Simulation summary

[DFT (r2SCAN)] B1 Ba1 N1 Rh1 (No. 129): energy of formation = -0.79 eV/atom
[DFT (r2SCAN)] Ge4 Pd6 Y1 (No. 187): wavelength (dip in reflectance) = 650 nm, reflectance (dip in reflectance) = 49 %
[hybrid DFT (HSE06)] Ag4 Br5 Na1 (No. 139): lowest optical phonon at the zone centre (negative if imaginary) = 21.74 cm⁻¹
[DFT (r2SCAN)] La12Co6Sb (Im-3): net spin moment (with spin-orbit coupling) = 0.70 μB per formula unit
[DFT (r2SCAN)] La1 Ni1 Pd1 Sb1 Sn1 (No. 129): field gradient Vzz (Sn) = -14.9 ×10²¹ V/m², field gradient's asymmetry (Sn) = 0.00, field gradient Vzz (Sb) = 4.53 ×10²¹ V/m², field gradient's asymmetry (Sb) = 0.00, quadrupole coupling size (Sb) = 59.4 MHz, highest NQR line (Sb) = 17.8 MHz
[DD-RSH-CAM] orthorhombic zinc tantalate, Ta-on-Zn antisite defect: transition level above valence band (+3/+1) = 4.77 eV, transition level below conduction band (+3/+1) = 0.99 eV
[DFT (r2SCAN)] Ga7 P1 Sb6 (No. 119): lattice constant a = 4.271 Å, lattice constant c = 42.20 Å, density = 5.391 g/cm³, mean distance to the nearest neighbour = 2.603 Å
[DFT (r2SCAN)] In3 Ir1 Mg4 (No. 123): plasma frequency = 7.06 eV, rms Fermi velocity = 10.6 ×10⁵ m/s, resistivity times mean free path = 11.3 ×10⁻¹⁶ Ω m², lowest plasma frequency = 6.61 eV, highest plasma frequency = 7.27 eV, resistivity times mean free path along best axis = 10.8 ×10⁻¹⁶ Ω m²
[DFT (r2SCAN)] Al3 Pt2 (No. 164): colour CIELAB (L*) = 70, colour CIELAB (a*) = -3, colour CIELAB (b*) = -6, colour CIELAB (C*) = 6
[HSEsol] Au1 Cu5 Sn4 (No. 1), neutral H in an interstitial position, 30-atom cell: density of states within about 0.4 eV of the Fermi level = 0.251 states/eV per atom
[hybrid DFT (HSE06)] Cu2 O7 Sr2 Y2 (No. 46): computed least direct gap = 3.41 eV
[DFT (r2SCAN)] Cm2AuP2O (No. 12): electrons per atom (filled shells, P 3p) = 3.7, band centre from the Fermi level (filled shells, P 3p) = -3.72 eV, electrons per atom (filled shells, O 2p) = 4.8, band centre from the Fermi level (filled shells, O 2p) = -5.03 eV
[DFT (r2SCAN)] In1 Rh4 Ta3 (No. 51): energy of formation = -0.47 eV/atom
[DFT (r2SCAN)] K2NiF4-type Cs2AgF4 (No. 139): spin polarisation of current = -100 %
[WC] YRu2Ga2B (P4/mmm): density of states within about 0.4 eV of the Fermi level = 0.378 states/eV per atom
[DFT (r2SCAN)] a-Si2N2O, Pb-on-Si substitution, mean over sites, Fermi level at the valence band's top, against fcc Pb and Si (remark: the same calculation in HSE06 failed its lab check in oxides; a learned potential made the glass): formation energy (charge +1) = 6.81 eV, formation energy (charge 0) = 6.61 eV, formation energy (charge -1) = 8.20 eV, formation energy (charge -2) = 9.61 eV
[DFT (PBEsol)] Pd2 Te1 (No. 139): density of states within about 0.2 eV of the Fermi level = 0.465 states/eV per atom, mean Fermi velocity = 7.771 10⁵ m/s
[MN12-SX] Bi2 Cu3 O6 Y1 (No. 12): computed smallest direct gap = 2.882 eV
[DFT (r2SCAN)] Bi1 Ir1 O4 (No. 15): electrons per atom (filled shells, Bi 6s) = 1.7, band centre from the Fermi level (filled shells, Bi 6s) = -9.23 eV, electrons per atom (filled shells, Bi 6p) = 1.3, band centre from the Fermi level (filled shells, Bi 6p) = -4.67 eV, electrons per atom (filled shells, Ir 5d) = 6.4, band centre from the Fermi level (filled shells, Ir 5d) = -4.32 eV
[r2SCAN+rVV10 with HSE06 band edges] Be1 Te4 Zn3 (No. 215), vacant Te site, in the growth that favours it most (remark: further charges may be stable): formation energy with Fermi level at valence band top (charge +2) = 1.04 eV, formation energy with Fermi level at valence band top (charge +1) = 2.29 eV, formation energy with Fermi level at valence band top (charge 0) = 2.64 eV, formation energy with Fermi level at valence band top (charge -1) = 4.38 eV, formation energy with Fermi level at valence band top (charge -2) = 5.80 eV
[DFT (r2SCAN)] Mg1 Zn11 Zr1 (No. 12): reflectance (450 nm) = 65 %, reflectance (550 nm) = 62 %, reflectance (633 nm) = 59 %, reflectance (650 nm) = 59 %
[DFT (r2SCAN)] RbAuAl2Te4 (I41/acd): net moment = 0.00 μB/atom
[DFT (r2SCAN)] LaPt (Cmcm), La 3d core level, reference: fcc lanthanum, in space group 225: initial state part of the shift = -0.33 eV
[r2SCAN+rVV10 shifted to the HSE06 gap] Cl1 F4 Ir1 (No. 4): refractive index at long wavelengths = 2.04, electronic permittivity = 4.15, refractive index at 589 nm = 2.12, birefringence at long wavelengths = 0.216, birefringence at 589 nm = 0.252, onset of direct absorption at 1 per μm = 1.64 eV
[r2SCAN+U and HSE06] BaV2O5 (Pmmn): highest polar longitudinal frequency = 1006 cm-1
[DFT (r2SCAN)] Al1 Ba1 Ge1 H1 (No. 156): bulk over shear modulus = 1.25, longitudinal sound speed = 4.78 km/s, transverse sound speed = 2.97 km/s, mean sound speed = 3.28 km/s, Debye temperature = 351 K, minimum lattice thermal conductivity = 0.77 W/(m K)
[r2SCAN, from the Fermi surface] Al2 Au1 Li1 (No. 225): mean plasma frequency = 4.75 eV
[optB86b-vdW] Sc1 Se3 (No. 11): barrier to sliding = 5.74 meV/Å²
[r2SCAN+rVV10] La2 N1 Sb1 (No. 62): energy above hull = 53 meV/atom, cohesive energy = 5.57 eV/atom, density = 6.26 g/cm³, formation energy with spin-orbit coupling = -1.558 eV/atom
[DFT (r2SCAN)] Au1 Cu1 In2 S4 (No. 42): electron mass (along a) = 0.17 m_e, electron mass (along c) = 0.25 m_e, electron mass (along b) = 0.36 m_e
[r2SCAN+rVV10] TaN-ended Ta2N (10−11) (ε-Fe2N structure)–Nb (110) interface: work of separation = 3.59 J/m², work of adhesion (at most twice the metal's surface energy) = 3.59 J/m², contact angle = 63 degrees, spacing = 1.79 Å
[r2SCAN with HSE06 band edges] hexagonal delafossite YCuO2, vacant O site (remark: further charges may be stable): unpaired electrons (charge +2) = 0.00, unpaired electrons (charge +1) = 1, unpaired electrons (charge 0) = 0.00